Computed values

At the r2SCAN level, VIrGe (P-6m2) shows an energy above hull of 119 meV/atom, a cohesive energy of 5.67 eV/atom, a states at Fermi level of 0.60 per eV per atom, an unenhanced Sommerfeld coefficient of 4.20 mJ/(mol K²), a density of 12.12 g/cm³ and a formation energy with spin-orbit coupling of -0.435 eV/atom.